r2SCAN+U run on BiCoO(AsO4) in #2 finished: volume of the unit cell (16 atoms) = 214.1 Å³
PET-OMAD-S (machine-learned potential) run on PtAgCu2 in R-3m finished: cell volume V (hexagonal axes, Z = 6) = 330.0 Å³